Q: What does PBEsol give for tetragonal Fr2CsBiH2F4 [I4/mmm]?
A: The lowest optical phonon at the zone centre (negative if imaginary) is -244.3 cm⁻¹, the mean electronic relative permittivity is 3.234, the long-wavelength refractive index (mean over directions) is 1.798 and the birefringence (extraordinary less ordinary index) is 0.304.

Q: What does r2SCAN give for orthorhombic Sn3C2Ge [Imm2]?
A: The lowest optical phonon at the zone centre (negative if imaginary) is 63.17 cm⁻¹.

Q: What does PET-MAD-S 1.6 (machine-learned potential) give for rhombohedral MgAgBr3 [R-3]?
A: The lowest optical phonon at the zone centre (negative if imaginary) is 19.76 cm⁻¹.

Q: What does MACE-MPA-0 (machine-learned potential) give for AlB2-type VB2 [P6/mmm]?
A: The lowest optical phonon at the zone centre (negative if imaginary) is 443.9 cm⁻¹.

Q: What does r2SCAN give for orthorhombic In2Ga4PAs5 [Pmm2] (-1.2% [001] uniaxial strain)?
A: The lowest optical phonon at the zone centre (negative if imaginary) is 51.56 cm⁻¹.

Task: estimate the PBEsol result for hexagonal LiBaSb [P-6m2].
Answer: lowest optical phonon at the zone centre (negative if imaginary) 75.28 cm⁻¹

Q: What does PET-OMat-S (machine-learned potential) give for trigonal Si3Ge2Sn [P3m1]?
A: The lowest optical phonon at the zone centre (negative if imaginary) is 36.09 cm⁻¹.

Q: What does r2SCAN+D3(BJ) give for InGa3Te3S [P3m1] (at 0.5 GPa)?
A: The lowest optical phonon at the zone centre (negative if imaginary) is 19.47 cm⁻¹.

Q: What does SevenNet-0 (machine-learned potential) give for monoclinic AgPbCl3 [Pm]?
A: The lowest optical phonon at the zone centre (negative if imaginary) is 18.88 cm⁻¹.

Task: estimate the PBEsol result for rhombohedral MnSc2O [R3m].
Answer: lowest optical phonon at the zone centre (negative if imaginary) 123.1 cm⁻¹

Task: estimate the SG4 result for La3Al2 [Immm].
Answer: lowest optical phonon at the zone centre (negative if imaginary) -34.69 cm⁻¹

Q: What does r2SCAN give for tetragonal Ag2ScInS4 [I-4] (applied [001]–[100] shear of +3.6%)?
A: The lowest optical phonon at the zone centre (negative if imaginary) is 31.80 cm⁻¹, the mean electronic relative permittivity is 6.014 and the long-wavelength refractive index (mean over directions) is 2.452.